Simulation summary

Q: What does HSE06 give for the (101) surface of Y2Sc4Sn3O2 [I4/mmm] (4.3 Å film)?
A: The density of electronic states g(E) within roughly 0.2 eV on either side of the Fermi level is 0.824 states/eV per atom.